Computed values

Te3SeO8 [P-1], holes / r2SCAN + spin-orbit coupling / highest power factor over relaxation time (300 K) 9.8 ×10¹⁰ W/(m K² s) / highest power factor over relaxation time (600 K) 13 ×10¹⁰ W/(m K² s) / highest power factor over relaxation time (900 K) 15 ×10¹⁰ W/(m K² s)
mixed-valence perovskite CsAuBr3 / r2SCAN meta-GGA / volume 34.9 Å³ per atom
Y3Zn2Al4 [C2/m] / r2SCAN meta-GGA / formation energy -0.53 eV per atom
YScGe2 [Pmc21] / r2SCAN meta-GGA / mean interband ε2 from 800 to 2500 nm 20
NaHoGeO4 [Pnma], temperature: 600 K / r2SCAN meta-GGA / median free path (heat carriers) 16 nm / median speed (heat carriers) 2.6 km/s / median lifetime (heat carriers) 5.5 ps
PtNi2Ga [I-4m2], (100) surface, 7.5 Å film / optB88-vdW / work function 4.81 eV
MoPt2Al4 [R-3m], with the lattice vectors of CrPt2Al4 / DFT (PBEsol) / density of states within about 0.4 eV of the Fermi level 0.645 states/eV per atom / shear modulus (Hill average) 78.58 GPa / Young's modulus (Hill average) 206.8 GPa / elastic constant C11 303.4 GPa / elastic constant C12 134.0 GPa / elastic constant C13 128.8 GPa
Ag5CuBr12 [P-1] / r2SCAN+U+rVV10 / largest spin moment within a sphere 0.48 μB
Nb2RuCu [Cmmm] / SevenNet-0 (machine-learned potential) / lowest optical phonon at the zone centre (negative if imaginary) 18.72 cm⁻¹
Hf2Pt3 [I4/mmm] / PET-OMat-S (machine-learned potential) / lowest optical phonon at the zone centre (negative if imaginary) 68.94 cm⁻¹
ZnAuF6 [P21/c] / r2SCAN meta-GGA / sizes of spin moments (with spin-orbit coupling, Au) 0.40 μB
a-ZrO2-La2O3 (molar ratio 85.1:14.9) / r2SCAN with HSE06's shift (remark: a learned potential made the glass) / calculated Tauc gap 5.154 eV / refractive index at 633 nm 2.146